[r2SCAN] AgZnGaF6 [P-31c]: distance to the next valence band = 0.00 eV
[PBEsol] Pt6Al8Si [R-3]: formation energy = -0.9 eV/atom
[r2SCAN] Mg3Ga5 [Cmcm] (remark: metallic, and in good metals electrons carry most of the heat): bulk over shear modulus = 2.30, longitudinal sound speed = 4.39 km/s, transverse sound speed = 2.30 km/s, mean sound speed = 2.58 km/s, Debye temperature = 287 K, minimum lattice thermal conductivity = 0.70 W/(m K)
[HSE06] rutile SnO2 [P42/mnm], Ga on Sn's site next to Ga on Sn's site: transition level above valence band (0/-1) = 0.64 eV, transition level below conduction band (0/-1) = 2.20 eV, transition level above valence band (-1/-2) = 1.45 eV, transition level below conduction band (-1/-2) = 1.39 eV
[HSE06] TlBi2O4Cl [P4/mmm]: computed band gap = 2.4 eV
[r2SCAN + spin-orbit coupling] Yb4As2O [I4/mmm] (remark: The undoped crystal's own electrons and holes change the coefficient by 10 μV/K or more up to 10²¹ per cm³ at 300 K, up to 10²¹ at 600 K and up to 10²¹ at 900 K, and the second set's often at heavier doping and lower temperature too. Those values, of which some even have their sign reversed, hang on the overlap, and on giving electrons and holes the same relaxation time. r2SCAN can close a real gap; The holes are so heavy that they may hop rather than move in bands, which the calculation assumes): undoped Seebeck coefficient (a, 300 K) = -112 μV/K, undoped Seebeck coefficient (a, 600 K) = -117 μV/K, undoped Seebeck coefficient (a, 900 K) = -105 μV/K, undoped Seebeck coefficient (c, 300 K) = -64 μV/K, undoped Seebeck coefficient (c, 600 K) = -102 μV/K, undoped Seebeck coefficient (c, 900 K) = -95 μV/K
[r2SCAN] HfZr2Ni4Bi2Sb2 [I-42m]: field gradient Vzz (Hf) = -1.40 ×10²¹ V/m², field gradient's asymmetry (Hf) = 0.00, quadrupole coupling size (Hf) = 114 MHz, highest NQR line (Hf) = 24.5 MHz, field gradient Vzz (Zr) = -2.49 ×10²¹ V/m², field gradient's asymmetry (Zr) = 0.00
[r2SCAN+U+rVV10] Na2MnSnCl6 [R3]: volume = 25 Å³/atom
[r2SCAN] MgPtAl5 [P4/mmm]: volume = 17 Å³/atom
[r2SCAN+rVV10] C15H11NO4 [P-1]: energy above hull = 225 meV/atom, cohesive energy = 5.32 eV/atom, density = 1.58 g/cm³
[r2SCAN] Y2CoIrGa [Imm2]: magnetisation = 0.12 T, spin polarisation at Fermi level = 11 %
[r2SCAN+rVV10 and r2SCAN] Ba2AgSb [Fm-3m]: electron Frohlich coupling = 0.253, electron polaron binding = 3.8 meV, electron polaron mass = 0.19 m_e, hole Frohlich coupling = 0.250, hole polaron binding = 3.8 meV, hole polaron mass = 0.23 m_e